First-principles data

## Ag2Al2TeSe3 (C2, monoclinic)
r2SCAN+rVV10 results
cell volume: 411.0 Å³
number of atoms in the cell: 16

## TiNiSb (F-43m, cubic)
GGA-PBEsol results
conventional cell volume (Z = 4): 202.5 Å³